First-principles data

With r2SCAN with HSE06 band edges, we obtain for a gadolinium-for-aluminum substitution in α-Al2O3 (remark: 4f levels left out) a trap depth E_c − E_t (0/+1) of 6.82 eV.

With HSE06, we obtain for an aluminum-for-zinc substitution in wurtzite ZnO (remark: further charges may be stable) a trap depth E_c − E_t (0/+1) of 0.03 eV. In the lab, ZnO (P63mc) shows a defect level below the conduction band of 55 meV (for Al, donor, Zn site).

With HSE06, we obtain for the lanthanum vacancy in La4Si2O7S3 [I4_1/amd] (site 16h at 0 0.01 0.34) (remark: further charges may be stable) a trap depth E_c − E_t (+1/+3) of 3.40 eV, a trap level E_t − E_v (-3/+1) of 1.12 eV and a trap depth E_c − E_t (-3/+1) of 2.62 eV.

With r2SCAN with HSE06 band edges, we obtain for interstitial calcium in dolomite CaMgC2O6 (remark: further charges may be stable) a trap depth E_c − E_t (+1/+2) of 3.21 eV, a trap level E_t − E_v (0/+1) of 4.64 eV and a trap depth E_c − E_t (0/+1) of 2.58 eV.